Calculated properties

beta-PbO in #57, Tl_Pb by DD-RSH-CAM (remark: further charges may be stable) → transition level above valence band (+1/-1) 1.33 eV, transition level below conduction band (+1/-1) 2.05 eV
Au3 Ca2 Sn2 in #12 by WC → density of states within about 0.4 eV of the Fermi level 0.318 states/eV per atom
N3 Ta1 Zn2 in #36 by DFT (r2SCAN) → electron Frohlich coupling 0.963, electron polaron binding 70 meV, electron polaron mass 0.94 m_e, hole Frohlich coupling 1.37, hole polaron binding 100 meV, hole polaron mass 2.1 m_e
Pt8As in I4/mmm by DFT (r2SCAN) → mean Bader basin volume (Pt) 15.7 Å³, mean Bader basin volume (As) 13.2 Å³
Heusler TiCu2Al, -1.6% (001) biaxial strain by HISS → lowest optical phonon at the zone centre (negative if imaginary) 152.7 cm⁻¹
TiMoF6 in C2/m by r2SCAN+U → electron mass (along a) 4.7 m_e, electron mass (normal to the ab plane) 5.8 m_e
O4 Rb2 U1 in #139 by r2SCAN+U → volume 19.0 Å³/atom
HfPd5 in Cmmm by MACE-MPA-0 (machine-learned potential) → lowest optical phonon at the zone centre (negative if imaginary) 99.65 cm⁻¹